HfO2 with a LaPd metal gate
functional: r²SCAN
remark: a learned potential made the glass
vacuum work function of the separated metal slab: 2.60 eV
unrelaxed work of separation: 2.83 J m-2

Al2O3 with a largely disordered Tl3Ru metal gate, interfacial oxygen 7 nm⁻²
functional: r²SCAN
remark: a learned potential made the glass
vacuum work function of the separated metal slab: 4.150 eV